zinc-blende indium(III) antimonide was studied in PET-OMat-S+D3(BJ) (machine-learned potential), where its cell volume (Z = 4) equals 281.5 Å³ and its volume per atom equals 35.19 Å³.
Within PET-OMat-S (machine-learned potential), ordered In0.6Al0.4Sb in I-4m2 is found to have a cell volume of 677.3 Å³, a number of atoms in the cell of 20 and a volume per atom of 33.86 Å³.
Within DFT-PBEsol, AgLiZnTe2 in P3m1 is found to have a cell volume of 118.5 Å³, a number of atoms in the cell of 5 and a volume per atom of 23.71 Å³.
MgZn3O4 in P-4m2 was studied in DFT-r2SCAN, where its cell volume equals 94.69 Å³ and its number of formula units Z equals 1.
Ti3Nb3Al2C4 in P-3m1 was studied in MACE-MPA-0 (machine-learned potential), where its cell volume equals 157.3 Å³, its number of formula units Z equals 1 and its volume per atom equals 13.11 Å³.
Within DFT-r2SCAN, Li3CaLaAu2Te2 in P4/nmm is found to have a cell volume of 412.9 Å³ and a number of atoms in the cell of 18.
Within PET-OMAD-S+D3(BJ) (machine-learned potential), beta-zirconium chloronitride is found to have a cell volume (hexagonal axes) of 293.6 Å³ and a number of formula units Z of 6.
Within DFT (LDA), Ti2NSb in R3m is found to have a cell volume (hexagonal axes, Z = 3) of 166.3 Å³ and a volume per atom of 13.86 Å³.
B1 indium(III) arsenide was studied in DFT-r2SCAN, where its cell volume equals 183.7 Å³, its number of atoms in the cell equals 8 and its volume per atom equals 22.96 Å³.
LaTlSe2 in R-3m was studied in DFT (LDA), where its cell volume (hexagonal axes) equals 356.2 Å³ and its number of formula units Z equals 3.
Mo3NbCN2 in Imm2 was studied in DFT-r2SCAN, where its cell volume equals 159.0 Å³ and its number of atoms in the cell equals 14.
KSn2SbSe6 in P-31m was studied in DFT-r2SCAN, where its cell volume equals 323.8 Å³ and its number of atoms in the cell equals 10.
Y2SeO5 in Aem2 was studied in rVV10, where its cell volume equals 942.0 Å³, its number of formula units Z equals 8 and its volume per atom equals 14.72 Å³.
Within DFT-PBEsol, Ti4Ru3Cu in Fmmm is found to have a cell volume of 903.4 Å³, a number of formula units Z of 8 and a volume per atom of 14.12 Å³.
NaFeIr2O8 in P2/c was studied in r²SCAN+U, where its cell volume equals 277.4 Å³ and its number of formula units Z equals 2.
cadmium manganite in Fddd was studied in MACE-MPA-0 (machine-learned potential) (remark: doubtful), where its cell volume (Z = 8) equals 707.1 Å³.
Sr2Pd in R-3m was studied in r²SCAN+rVV10, where its cell volume (hexagonal axes, Z = 3) equals 345.1 Å³.
KAgBiCl6 in C2 was studied in PET-MAD-S 1.6 (machine-learned potential), where its cell volume (18 atoms) equals 561.2 Å³.
MgRuO4 in I41md was studied in DFT-r2SCAN, where its cell volume equals 256.1 Å³ and its number of atoms in the cell equals 24.
Within DFT-PBEsol, bcc niobium metal is found to have a cell volume of 34.86 Å³, a number of atoms in the cell of 2 and a volume per atom of 17.43 Å³.
Co2Ni2SiGe in P3m1 was studied in DFT (LDA), where its cell volume equals 63.06 Å³ and its number of formula units Z equals 1.
Within DFT (LDA), Mg2Zn2SeTe3 in P-4m2 is found to have a cell volume (8 atoms) of 223.9 Å³.
Within SevenNet-l3i5 (machine-learned potential), C4H7I2NSe2 in Cc is found to have a cell volume of 1229 Å³ and a number of formula units Z of 4.
Within PET-MAD-S 1.6 (machine-learned potential), In2AlTe4 in I-4 (remark: doubtful: it relaxed to a cell whose proportions differ from the given one's by over 8%) is found to have a cell volume (14 atoms) of 499.3 Å³ and a volume per atom of 35.67 Å³.